Calculated properties

1. Be3Se5TeZn3 (space group P3m1): r2SCAN meta-GGA unit-cell volume (12 atoms) 250.9 Å³
2. hexagonal CaH2: r²SCAN+rVV10 unit-cell volume (6 atoms) 65.82 Å³
3. HgMg5SSe3Te2 (space group Cm): DFT (PBEsol) unit-cell volume 674.0 Å³, number of atoms in the cell 24, volume per atom 28.09 Å³
4. CaCo2S4 (space group Fd-3m): SCAN unit-cell volume (Z = 8) 1033 Å³
5. hexagonal Br3La: vdW-DF2 unit-cell volume 272.0 Å³, number of atoms in the cell 8
6. Lu2Ir6B (space group P4/mmm): r2SCAN meta-GGA unit-cell volume 135.5 Å³, number of formula units Z 1
7. BiO3Y (space group P4/nmm): r2SCAN meta-GGA unit-cell volume 160.0 Å³, number of formula units Z 2
8. Sr2BiNbO6 (space group P4/mmm): r2SCAN meta-GGA unit-cell volume (10 atoms) 151.9 Å³